(011) YCuHfS4 surface (space group Imma), terminated by half a layer of Y over Cu by r2SCAN => Y surface-atom displacement along the outward normal, referenced to the slab center -0.23 Å
LaPd2Ge (space group Pnma), (101) surface, ending in La over La and Ge by r2SCAN => La surface-atom displacement along the outward normal, referenced to the slab center -0.12 Å
Zr2O(AsO4)2 (space group C2/m), (100) surface, ending in ZrO3 over O by r2SCAN => Zr surface-atom displacement along the outward normal, referenced to the slab center -0.23 Å
(001) RuAsTe surface (space group P21/c), terminated by Te over As by r2SCAN => Te surface-atom displacement along the outward normal, referenced to the slab center -0.02 Å
(10-10) UCuGa surface (space group P63/mmc), terminated by CuGa over 2 U by r2SCAN => Cu surface-atom displacement along the outward normal, referenced to the slab center -0.15 Å, Ga surface-atom displacement along the outward normal, referenced to the slab center -0.01 Å
(100) Ca2NiZn surface (space group P21/m), terminated by Zn over Ca by r2SCAN => Zn surface-atom displacement along the outward normal, referenced to the slab center -0.09 Å
(001) MnSiO3 surface (space group Pbcn), terminated by O over SiO by r2SCAN+U => O surface-atom displacement along the outward normal, referenced to the slab center -0.16 Å
(130) V3GaN surface (space group Cmcm), terminated by Ga over 3 V by r2SCAN => Ga surface-atom displacement along the outward normal, referenced to the slab center 0.15 Å
(100) BiSn3Se6 surface (space group P21/m), terminated by Sn over Se and SnSe by r2SCAN+rVV10 => Sn surface-atom displacement along the outward normal, referenced to the slab center -0.22 Å
(100) GeAs4S8 surface (space group F-43m), terminated by As2S4 over Ge by r2SCAN => As surface-atom displacement along the outward normal, referenced to the slab center -0.05 Å, S surface-atom displacement along the outward normal, referenced to the slab center 0.01 Å
(010) wurtzite-derived Zn3MoN4 surface, terminated by Zn2N2 over ZnMoN by r2SCAN => N surface-atom displacement along the outward normal, referenced to the slab center -0.04 Å, Zn surface-atom displacement along the outward normal, referenced to the slab center -0.31 Å
(010) Sr2HoRuO6 surface (space group P21/c), terminated by O over O and Sr by r2SCAN => O surface-atom displacement along the outward normal, referenced to the slab center -0.35 Å